Computed values

At the r2SCAN+rVV10 with HSE06 band edges level, a hexagonal tantalum disilicide (10-11)/cubic gallium nitride (110) stack (remark: this method failed a lab check: a barrier's change between two metals on one substrate) shows a φBn of 1.05 eV and a φBp of 1.95 eV.
At the HSE06 level, the (010) surface plane of Rb2TlBr3 in Immm, no. 71 (10.1 Å thick) shows a γ_surf of 0.1 J/m².
According to PBEsol+SOC, a slab model of the (001) surface of Ta2Pt4Ni3 (~8 Å thick, indexed on the ordered crystal's axes, outermost Ni replaced by Pd) has a N(E) within ~0.2 eV of EF of 0.850 states/eV per atom.
According to HSE06, Mg2CdHgTe4 in P3m1, no. 156 (biaxially strained by +2% in the (0001) plane) has a lowest ω_opt(Γ) (< 0 if imaginary) of 23.62 cm-1.